DFT results

Compound & Theory & Remark & Allen-Feldman thermal conductivity (100 K) [W/(m K)] & Allen-Feldman thermal conductivity (150 K) [W/(m K)] & Allen-Feldman thermal conductivity (200 K) [W/(m K)] & Allen-Feldman thermal conductivity (250 K) [W/(m K)] & Allen-Feldman thermal conductivity (400 K) [W/(m K)] & Allen-Feldman thermal conductivity (500 K) [W/(m K)] \\
\hline
glassy Si$_{0.94}$B$_{0.06}$O$_{0.251}$N$_{1.146}$ & r2SCAN+rVV10 & a learned potential made the glass; this method failed its lab check; its conductivities tend to be low & 0.487 & 0.794 & 1.04 & 1.22 & 1.55 & 1.67 \\